Sn2CAs4 (Aea2) was studied in DFT-PBEsol, where its bulk modulus equals 22 GPa.

Within DFT-r2SCAN, SrTiRuP2 (I-4m2) is found to have a bulk modulus of 88 GPa.

TaPd3Pt4 (I4/mmm) was studied in DFT-r2SCAN, where its bulk modulus equals 234 GPa.

chalcopyrite cadmium silicon diarsenide (I-42d) was studied in DFT-r2SCAN, where its bulk modulus equals 68 GPa.